DFT results

AsP₃O₄F₄ (#1) by rVV10 -> mean distance from P to its 3 nearest neighbours 1.654 Å